La3NiGaS7 (space group P63) was studied in r²SCAN, where its one-dimensional rms displacement of La atoms at 298 K equals 0.094 angstrom, its one-dimensional rms displacement of Ni atoms at 298 K equals 0.098 angstrom, its one-dimensional rms displacement of Ga atoms at 298 K equals 0.094 angstrom and its one-dimensional rms displacement of S atoms at 298 K equals 0.096 angstrom.
Within r²SCAN, CaPd2P2 (space group I4/mmm) is found to have a one-dimensional rms displacement of Ca atoms at 298 K of 0.091 angstrom, a one-dimensional rms displacement of Pd atoms at 298 K of 0.102 angstrom and a one-dimensional rms displacement of P atoms at 298 K of 0.081 angstrom.